Calculated properties

According to r2SCAN+U, In3CrO6 in P1 has a formation energy from the elements of -2.00 eV per atom. According to r2SCAN+rVV10, chalcopyrite ZnSiSb2 has a formation energy from the elements of 0.00 eV per atom. At the DFT (PBEsol) level, MgHgO2 in P-4m2 shows a formation energy from the elements of -1.42 eV per atom. At the r2SCAN meta-GGA level, BaBi3 in P63/mmc shows a formation energy from the elements of -0.46 eV per atom.